Simulation summary

formula; space group; functional; c-axis hole effective mass [m0]
Fe3O2F4; C2/m; r2SCAN+U; 7.5